Calculated properties

We ran r2SCAN+rVV10 on monoclinic FeRbSe<sub>2</sub> (C2/c) and found that its net magnetization is 0.00 μ_B/atom.
When beta-stannous pyrophosphate (P-1) is calculated with DFT-r2SCAN, the calculated smallest direct gap is 3.54 eV and the calculated E<sub>gap</sub> with SO coupling is 3.37 eV.
We ran DFT-r2SCAN on tetragonal Zn<sub>6</sub>PdRh (P4/mmm) and found that its EFG V<sub>zz</sub> (Rh) is 0.01 ×10²¹ V/m².
We ran DFT-r2SCAN on tetragonal Ga<sub>2</sub>ZnSc (P4/mmm) and found that its ⟨q<sub>Bader</sub>⟩(Sc) is 1.41 e, its ⟨q<sub>Bader</sub>⟩(Zn) is -0.30 e and its ⟨q<sub>Bader</sub>⟩(Ga) is -0.56 e.
When ZnAs2 (P43212) is calculated with r2SCAN shifted to the HSE06 gap, the calculated onset–gap separation (E<sub>onset</sub> − E<sub>gap</sub>) is 0.20 eV, the direct absorption onset at α = 10 μm⁻¹ is 2.27 eV, the direct absorption coefficient at 589 nm is 1.8 per μm and the theoretical maximum power conversion efficiency of a 0.5 μm thick solar cell from direct absorption is 21.9 %.
When orthorhombic Au<sub>3</sub>Ca<sub>2</sub> (Immm) is calculated with DFT-r2SCAN, the imaginary part of the dielectric constant due to interband transitions at 0.5 eV is 65, the imaginary part of the dielectric constant due to interband transitions at 0.75 eV is 34, the imaginary part of the dielectric constant due to interband transitions at 1 eV is 17, the imaginary part of the dielectric constant due to interband transitions at 1.25 eV is 11, the imaginary part of the dielectric constant due to interband transitions at 1.5 eV is 13 and the imaginary part of the dielectric constant due to interband transitions at 2 eV is 10.
We ran r2SCAN with spin–orbit coupling on zirconium thallium carbide MAX phase (remark: The undoped crystal's own electrons and holes change the coefficient by 10 μV/K or more up to 10²¹ per cm³ at 300 K, up to 10²¹ at 600 K and up to 10²¹ at 900 K, and the second set's often at heavier doping and lower temperature too. Those values hang on the overlap, and on giving electrons and holes the same relaxation time. r2SCAN can close a real gap. HSE06 gives these bands no gap) and found that its ratio of a-axis electrical conductivity to relaxation time at 300 K without doping is 410 ×10¹⁸ per Ω m s, its ratio of a-axis electrical conductivity to relaxation time at 600 K without doping is 410 ×10¹⁸ per Ω m s, its ratio of a-axis electrical conductivity to relaxation time at 900 K without doping is 400 ×10¹⁸ per Ω m s, its c-axis electrical conductivity per relaxation time σ/τ of the undoped material at 300 K is 53 ×10¹⁸ per Ω m s, its c-axis electrical conductivity per relaxation time σ/τ of the undoped material at 600 K is 54 ×10¹⁸ per Ω m s and its c-axis electrical conductivity per relaxation time σ/τ of the undoped material at 900 K is 55 ×10¹⁸ per Ω m s.
When orthorhombic CuY<sub>2</sub> (Pnma) is calculated with DFT-r2SCAN, the bulk modulus is 56 GPa.